Calculated properties

monoclinic intermetallic Pt10NiPd (P2/m) by DFT-PBEsol => V/N 14.8 Å3/atom
monoclinic potassium chromium tin telluride (KCrSnTe3) (P2_1/m) by r2SCAN+rVV10 => average Bader volume of K 22.8 Å³, average Bader volume of Cr 12.7 Å³, average Bader volume of Sn 30.2 Å³, average Bader volume of Te 42.6 Å³
triclinic intermetallic Zr13Ru2 (P-1) by DFT-r2SCAN => avg. Bader charge (Zr) 0.38 e, avg. Bader charge (Ru) -2.49 e
orthorhombic intermetallic SrMg2Pt (Cmcm) by DFT-r2SCAN => mean vibrational wavenumber of the Sr sublattice 98 cm^-1, mean vibrational wavenumber of the Mg sublattice 210 cm^-1, mean vibrational wavenumber of the Pt sublattice 75 cm^-1
Bi2GaS4I (C2/m) by BLYP (remark: doubtful: it includes the strain energy of another functional's geometry) => heat of formation -0.34 eV per atom
tetragonal intermetallic Sr4ZnIn3 (P4/mmm) by DFT-r2SCAN => bulk modulus B 30 GPa
BaMg6Zn6 (Immm) by DFT-r2SCAN => n(Ba 5p) per atom summed over filled states 6.0, occupied Ba 5p band center relative to the Fermi level -13.48 eV, n(Zn 3d) per atom summed over filled states 10, occupied Zn 3d band center relative to the Fermi level -7.48 eV
orthorhombic protactinium rhodium germanide (PaRhGe) (Pnma) by DFT-r2SCAN => heat of formation -0.88 eV per atom
orthorhombic intermetallic W2CoRh5 (Amm2) by DFT-r2SCAN => magnetic moment on the cobalt atom 1.66 μB
monoclinic Cs3TlGe2O7 (C2/c) by DFT-r2SCAN => n(Cs 5p) per atom summed over filled states 5.9, occupied Cs 5p band center relative to the valence band maximum -6.62 eV, n(Tl 6s) per atom summed over filled states 0.8, occupied Tl 6s band center relative to the valence band maximum -5.46 eV, n(Tl 6p) per atom summed over filled states 0.8, occupied Tl 6p band center relative to the valence band maximum -3.10 eV
monoclinic Mn(HF2)F3 (C2/c) by DFT-HSE06 => calculated lowest direct bandgap 3.19 eV
monoclinic strontium cerium uranium phosphide (Sr3Ce2UP6) (C2/m) by r2SCAN+rVV10 => g(E_F) 0.89 per eV per atom
monoclinic copper palladium oxide (Cu3PdO6) (P2/m) by DFT-r2SCAN => product of resistivity and electron mean free path along the least favourable axis 72.5 ×10⁻¹⁶ Ω m², degree of spin polarization of the current 2 %
triclinic ZnIn2Te3Se (P1), In-on-Zn antisite defect, in the growth environment that most promotes this defect by r2SCAN+rVV10 with HSE06 band edges => defect formation energy at mid-gap -0.01 eV
Ru (R-3m), 99Ru Mössbauer spectrum by DFT-r2SCAN => ⟨δ⟩ relative to Ru metal 0.04 mm/s
orthorhombic zirconia (Pca2_1), Ca dopant on a Zr site, 25% Ca substitution by DFT-r2SCAN => a-axis lattice constant 5.232 Å, lattice parameter b 5.240 Å, lattice constant c 5.303 Å, ⟨d_NN⟩ (dopant site, 7-fold coordination) 2.366 Å, ΔV_atom/V_atom 6.252 %
hexagonal calcium antimonide (CaSb) (P-62m) by DFT-HSE06 => calculated E_gap with SO coupling 0.00 eV
pyrite-type cobalt diselenide by PBE0 => net magnetic moment μ 0.33 μ_B/atom
trigonal silver nickel telluride (AgNi2Te3) (P-3m1) by DFT-r2SCAN => average Bader volume of Ag 21.5 Å³, average Bader volume of Ni 13.2 Å³, average Bader volume of Te 28.3 Å³
Mg30ZnFeO32 (P4/mmm) by DFT-HSE06 => calculated bandgap energy 3.74 eV
orthorhombic magnesium iron oxide (Mg3FeO4) (Fmmm) by r2SCAN+U => net magnetic moment μ 0.00 μ_B/atom
monoclinic AgSnO(PO4) (C2/c), Sn self-interstitial by r2SCAN with HSE06 band edges (remark: further charges may be stable) => charge-state transition level (2+/0) referenced to the VBM 2.17 eV, charge-state transition level (2+/0) under the CBM 1.02 eV
cubic zinc cobalt selenide (ZnCo2Se4) (Fd-3m) by DFT-r2SCAN => V/N 18.5 Å3/atom
monoclinic intermetallic La2YGa2 (C2/m) by DFT-r2SCAN => n(Ga 4s) per atom summed over filled states 1.2, occupied Ga 4s band center relative to the Fermi level -5.93 eV, n(Ga 4p) per atom summed over filled states 2.3, occupied Ga 4p band center relative to the Fermi level -1.36 eV